Calculated properties

r²SCAN+D3(BJ) run on Pt2Se3Te (P-3m1) finished: unit cell volume = 258.9 Å³, number of atoms in the cell = 12, volume per atom = 21.58 Å³
MACE-MPA-0 (machine-learned potential) run on PtCrRuV (#47) finished: conventional cell volume = 55.34 Å³, number of formula units Z = 1
r²SCAN+rVV10 run on HfSe₂O₆ (#12) finished: cell volume (18 atoms) = 288.2 Å³, volume per atom = 16.01 Å³
r²SCAN run on Mg₅S₄Te (#87) finished: volume of the unit cell = 386.0 Å³, number of formula units Z = 2
PBEsol run on SiSe2 (P3221) finished: conventional cell volume (Z = 3) = 222.0 Å³, volume per atom = 24.66 Å³
r²SCAN run on Au₂ThNaGe₂ (#164) finished: volume of the conventional unit cell = 130.9 Å³, number of atoms in the cell = 6, volume per atom = 21.82 Å³
PBE run on AlGaIn₂Se₆ (#8) finished: cell volume = 507.1 Å³, number of atoms in the cell = 20
PET-OMat-S (machine-learned potential) run on ZnMnSrP (#129) finished: cell volume V = 165.6 Å³, number of atoms in the cell = 8
PBEsol run on HgZnSeTe (#156) finished: unit cell volume = 113.3 Å³, number of formula units Z = 1
PBEsol run on HgAs₂O₆ (#162) finished: volume of the unit cell = 104.5 Å³, number of atoms in the cell = 9, volume per atom = 11.61 Å³
BEEF-vdW run on Ge3S2Se4 (P-3m1) finished: cell volume (Z = 1) = 219.2 Å³
MACE-MPA-0 (machine-learned potential) run on Pb₂CaSrTe₄ (#74) finished: unit cell volume = 1142 Å³, number of atoms in the cell = 32
PBEsol run on GaBP2 (P3m1) finished: unit cell volume (Z = 2) = 124.6 Å³
r²SCAN run on MgPd6Ga8 (R-3) finished: volume of the unit cell (hexagonal axes, Z = 3) = 735.5 Å³
PBEsol run on NiCo₂ZrSi₅ (#156) finished: volume of the unit cell = 124.7 Å³, number of formula units Z = 1
vdW-DF-C09 run on SnAuLa (#186) finished: unit cell volume = 152.6 Å³, number of atoms in the cell = 6
HSE06 run on CoKCsO₃ (#11) finished: unit-cell volume = 244.2 Å³, number of atoms in the cell = 12
PBE run on Al₉Mn₂Ba (#15) finished: cell volume V = 926.4 Å³, number of formula units Z = 4
PET-OMAD-S (machine-learned potential) run on CuPt-ordered InGaP2 (R3m) finished: unit cell volume (hexagonal axes, 12 atoms) = 273.0 Å³
r²SCAN run on SrSi2 (P63/mmc) finished: unit cell volume = 138.8 Å³, number of formula units Z = 2
PBE+D3(BJ) run on Sn₂VS₂Se₄ (#8) finished: volume of the conventional unit cell = 404.3 Å³, number of atoms in the cell = 18
r²SCAN run on Ga₄NP₂Sb (#156) finished: unit cell volume (Z = 1) = 158.9 Å³, volume per atom = 19.86 Å³
rev-vdW-DF2 run on Pb₃Sb₂O₈ (#12) finished: volume of the conventional unit cell = 424.2 Å³, number of atoms in the cell = 26
AM05 run on RhAlF₆ (#148) finished: unit cell volume (hexagonal axes, 24 atoms) = 267.8 Å³